Formula & Space group & Theory & Total spin moment [μB/formula unit] \\
\hline
Au2K2P2Se6 & C2/m & r²SCAN+rVV10 & 0.00 \\